Computed values

| compound | symmetry | functional | EFG Vzz (Ba) [×10²¹ V/m²] | asymmetry parameter η of the Ba EFG tensor | absolute value of eQV_zz/h at the barium nucleus [MHz] | max. NQR freq. (Ba) [MHz] | EFG Vzz (La) [×10²¹ V/m²] | asymmetry parameter η of the La EFG tensor |
|---|---|---|---|---|---|---|---|---|
| BaLa2Te3 | P-3m1 | r²SCAN+rVV10 | -2.32 | 0.00 | 13.2 | 6.62 | 0.38 | 0.00 |